First-principles data

Q: What does PBEsol give for trigonal CdZrN2 (space group P3m1, no. 156)?
A: The reciprocal of the direction-averaged inverse hole effective mass is 0.415 mₑ, the VRH shear modulus G is 58.35 GPa, the VRH Young's modulus is 157.6 GPa, the C11 is 315.8 GPa and the C12 is 114.6 GPa.

Q: What does r²SCAN+rVV10 give for orthorhombic Tl3I2Br (space group Immm, no. 71)?
A: The bulk-to-shear modulus ratio is 3.01, the longitudinal sound velocity is 2.06 km/s, the speed of sound (transverse waves) is 0.99 km/s, the average sound velocity is 1.11 km/s, the Debye temperature θD is 97 K and the minimum phonon thermal conductivity is 0.19 W/m·K.

Task: estimate the r²SCAN with HSE06's shift result for amorphous Ga9Se82S9 (remark: a learned potential made the glass).
Answer: refractive index at 1550 nm 2.682

Task: estimate the HSE06+SOC result for electrons in LiNiH3 (space group Pm-3m).
Answer: (S²σ/τ)_max at T = 300 K 1.3 ×10¹⁰ W/(m K² s), (S²σ/τ)_max at T = 600 K 0.62 ×10¹⁰ W/(m K² s) and (S²σ/τ)_max at T = 900 K 1.4 ×10¹⁰ W/(m K² s)

Task: estimate the r²SCAN+rVV10 result for monoclinic Li5AlSi2O8 (space group Pc, no. 7).
Answer: net magnetic moment μ 0.0 Bohr magnetons per atom

Task: estimate the r2SCAN result for triclinic Sr3Ru2O9 (space group P-1, no. 2).
Answer: heat of formation -2.0 eV atom⁻¹

Q: What does PBEsol give for monoclinic SiMoO5 (space group C2/c, no. 15)?
A: The reciprocal of the direction-averaged inverse hole effective mass is 3.393 mₑ, the VRH shear modulus G is 49.50 GPa, the VRH Young's modulus is 121.1 GPa, the maximum zone-centre phonon frequency ω_max of the modelled cell is 1047 cm-1, the Voigt-Reuss-Hill Poisson ratio ν_VRH is 0.224 and the longitudinal acoustic velocity (polycrystalline average) is 6.053 km/s.

Q: What does SCAN give for tetragonal MgAs2O6 (space group P-421m, no. 113)?
A: The theoretical bandgap is 0.6 eV.

Task: estimate the r2SCAN result for monoclinic Ba2Sr2Pd3 (space group C2/m, no. 12).
Answer: avg. Bader vol. (Ba) 31.0 Å^3, avg. Bader vol. (Sr) 25.6 Å^3 and avg. Bader vol. (Pd) 40.3 Å^3

Task: estimate the HSE06+SOC result for electron transport in tetragonal Y2Cu2O2SeS (space group P4mm, no. 99).
Answer: maximum S²σ/τ at 600 K for abs(S) ≥ 100 μV/K 6.7 ×10¹⁰ W/(m K² s) and maximum S²σ/τ at 900 K for abs(S) ≥ 100 μV/K 16 ×10¹⁰ W/(m K² s)

Task: estimate the r2SCAN result for monoclinic La2CuSi2 (space group C2/m, no. 12).
Answer: calculated density 5.81 g cm⁻³, decomposition energy ΔEd (compound minus competing phases) 73 meV/atom, cohesive energy 4.88 eV atom⁻¹ and total DOS at the Fermi energy 0.45 per eV per atom

Q: What does r²SCAN+rVV10 give for tetragonal TlAgHg2S4 (space group I-42m, no. 121)?
A: The theoretical bandgap is 0.0 eV.

Q: What does r2SCAN give for orthorhombic Ca3WN4 (space group Pmn21, no. 31)?
A: The number of electrons in occupied 5d states per W atom is 3.5, the occupied W 5d band center relative to the valence band maximum is -3.03 eV, the number of electrons in occupied 2p states per N atom is 4.5 and the occupied N 2p band center relative to the valence band maximum is -1.63 eV.

Q: What does r2SCAN give for the zirconium carbide/gallium nitride (000-1) metal-semiconductor junction?
A: The specific interfacial energy is -0.98 J m⁻².

Task: estimate the r²SCAN+rVV10 result for NaCl-type CsH (110) (top layer CsH, then CsH, from the bulk band edges).
Answer: surface electron affinity χ 0.9 eV

Task: estimate the PBEsol result for triclinic TaVO5 (space group P-1, no. 2).
Answer: lowest optical phonon frequency at Γ (imaginary shown as negative) 72.59 cm-1

Task: estimate the r2SCAN result for a neutral vacant Mn site (Va_{Mn}) in monoclinic La2MnZrS6 (space group P21/c, no. 14) (Mn-rich).
Answer: E_form 3.2 eV

Task: estimate the r²SCAN+SOC result for electron transport in orthorhombic Sm(OH)2Cl (space group Pnma, no. 62).
Answer: thermoelectric power (TEP) at 300 K with doping of 1e+18 per cubic centimetre -491 uV/K, thermoelectric power (TEP) at 300 K with doping of 1e+19 per cubic centimetre -296 uV/K, thermoelectric power (TEP) at 300 K with doping of 1e+20 per cubic centimetre -128 uV/K and thermoelectric power (TEP) at 300 K with doping of 1e+21 per cubic centimetre -35 uV/K

Q: What does r²SCAN+U give for monoclinic Li5Cu2Fe5O12 (space group C2, no. 5)?
A: The net magnetic moment μ is 0.0 Bohr magnetons per atom.

Q: What does r²SCAN with hybrid band edges give for 4H-SiC with an a-In0.7La0.3O1.5 overlayer (remark: a learned potential made the glass)?
A: The VBO (hole barrier) is 1.968 eV.

Q: What does r²SCAN+U give for NaNiRhCl6 (space group P-31c)?
A: The site-resolved magnetic moment (Ni) is 1.68 Bohr magnetons and the site-resolved magnetic moment (Cl) is 0.04 Bohr magnetons.

Task: estimate the r²SCAN+rVV10 result for monoclinic SrMgBr4 (space group P2/m, no. 10).
Answer: number of electrons in occupied 4p states per Br atom 5.7 and occupied Br 4p band center relative to the valence band maximum -1.39 eV

Q: What does r²SCAN+rVV10 give for monoclinic C6Te2F12 (111) (space group P21/c, no. 14)?
A: The surface energy per unit area is 0.1 J m⁻².

Task: estimate the r2SCAN result for orthorhombic BaMg5Si3 (space group Cmcm, no. 63) (for T = 600 K).
Answer: κ_lat 1.1 W/m·K, lattice thermal conductivity κ_pure of isotopically pure material 1.1 W/m·K, lattice thermal conductivity including grain-boundary scattering (100 nm grains) 1.0 W/m·K, lattice component of thermal diffusivity 0.62 mm²/s, constant-volume volumetric heat capacity ρc_v 1.75 MJ/(m³ K) and heat-capacity-weighted anharmonic linewidth (% of frequency) 7.3

Q: What does r²SCAN shifted to the HSE06 gap give for orthorhombic HgP2 (space group Pna21, no. 33)?
A: The real part of the refractive index for E ∥ a at 589 nm is 4.26, the refractive index along the b axis at 589 nm is 4.15 and the refractive index at 589 nm for light polarized along c is 4.04.

Task: estimate the PBEsol result for orthorhombic Al8AsPS4 (space group Amm2, no. 38).
Answer: average volume per atom 20 A^3/atom

Q: What does r²SCAN+rVV10 give for Bi2STeSe (space group P2/m)?
A: The lowest optical phonon frequency at Γ (imaginary shown as negative) is 37.34 cm-1.

Task: estimate the r²SCAN+rVV10 result for tetragonal Hf2VIn (space group P4/mmm, no. 123) (biaxially strained by +0.5% in the (001) plane).
Answer: near-Fermi-level density of states (DOS, window half-width ≈ 0.2 eV) 0.987 states/eV per atom, average band velocity magnitude at EF 2.975 10⁵ m/s, elastic strain energy 0.428 meV/atom and average in-plane stress (tensile positive) 0.700 GPa

Task: estimate the r²SCAN+rVV10 result for a face-centered cubic thorium(111)/orthorhombic hafnium pentatelluride (010) junction.
Answer: work of separation (WoS) 1.23 J m⁻², shortest film–substrate distance 2.99 Å and work function of the film minus that of the substrate -0.889 eV

Task: estimate the r2SCAN result for orthorhombic La2CuGa3 (space group Pmm2, no. 25).
Answer: G-modulus 29.4 GPa, E-modulus 77.2 GPa, Poisson coefficient 0.32, calculated density 6.51 g cm⁻³, bulk modulus −V(∂P/∂V) 67.8 GPa and universal anisotropic index 0.53

Q: What does HSE06+SOC give for holes in As2Te2S (space group R-3m)?
A: The thermoelectric power (TEP) at 300 K with doping of 1e+18 per cubic centimetre is 572 uV/K, the thermoelectric power (TEP) at 300 K with doping of 1e+19 per cubic centimetre is 375 uV/K, the thermoelectric power (TEP) at 300 K with doping of 1e+20 per cubic centimetre is 190 uV/K and the thermoelectric power (TEP) at 300 K with doping of 1e+21 per cubic centimetre is 65 uV/K.

Task: estimate the r²SCAN+rVV10 result for TaP2Se6 (space group R3).
Answer: avg. Bader charge (Ta) 1.83 e, avg. Bader charge (P) 0.37 e and avg. Bader charge (Se) -0.43 e